DFT results

According to r2SCAN meta-GGA, lithium orthotantalate (Li3TaO4) (C2/m) has a C_v(50 K) of 14.4 J/(mol K), a C_v(100 K) of 48.8 J/(mol K), a C_v(200 K) of 114.4 J/(mol K), a C_v(298 K) of 149.6 J/(mol K), a C_v(600 K) of 184.0 J/(mol K) and a C_v(1000 K) of 193.6 J/(mol K). According to r2SCAN meta-GGA, Ca2N2F (C2/c) has a C_v(50 K) of 13.0 J/(mol K), a C_v(100 K) of 43.5 J/(mol K), a C_v(200 K) of 83.5 J/(mol K), a C_v(298 K) of 100.0 J/(mol K), a C_v(600 K) of 116.5 J/(mol K) and a C_v(1000 K) of 121.5 J/(mol K).